Calculated properties

Au6PbBi in Pmm2 by r2SCAN meta-GGA -> conventional cell volume 169.0 Å³, number of atoms in the cell 8
wurtzite BP by GGA-PBEsol -> conventional cell volume (4 atoms) 46.30 Å³, volume per atom 11.58 Å³
SiC2 in P-3m1 by non-SCC DFTB (tight binding) -> conventional cell volume 55.98 Å³, number of formula units Z 2, volume per atom 9.330 Å³
SbGaSe2Te in #160 by PET-MAD-S 1.6+D3(BJ) (machine-learned potential) -> conventional cell volume (hexagonal axes) 390.8 Å³, number of formula units Z 3, volume per atom 26.05 Å³
antiperovskite Lu3InN in Pm-3m by PET-OMAD-S (machine-learned potential) -> conventional cell volume 99.49 Å³, number of formula units Z 1
CaIn2SnO6 in #146 by SevenNet-l3i5 (machine-learned potential) -> conventional cell volume (hexagonal axes, Z = 3) 406.7 Å³
BaOs4Sb12 skutterudite by r2SCAN meta-GGA -> conventional cell volume 832.7 Å³, number of formula units Z 2
CaWAs2 in #194 by r2SCAN meta-GGA -> conventional cell volume 161.1 Å³, number of formula units Z 2
In6N5P in #156 by PBE+D3 -> conventional cell volume 206.9 Å³, number of formula units Z 1, volume per atom 17.24 Å³
AuGaSTe in Cc by OFR2 -> conventional cell volume 401.2 Å³, number of atoms in the cell 16
Ga4PAs2Sb in Cm by MACE-MPA-0 (machine-learned potential) -> conventional cell volume 389.3 Å³, number of formula units Z 2, volume per atom 24.33 Å³
SrZnF4 in #123 by PET-MAD-S 1.6 (machine-learned potential) -> conventional cell volume (6 atoms) 78.50 Å³
CuPdAu7 in #149 by PET-OMAD-S (machine-learned potential) -> conventional cell volume 145.0 Å³, number of formula units Z 1
Na2BaPb in Pmmn by r2SCAN+rVV10 -> conventional cell volume (Z = 2) 288.7 Å³
BaSrPd2Ag in #5 by r2SCAN meta-GGA -> conventional cell volume (10 atoms) 256.7 Å³
Pt2ReGa in Fm-3m by WC -> conventional cell volume 242.2 Å³, number of atoms in the cell 16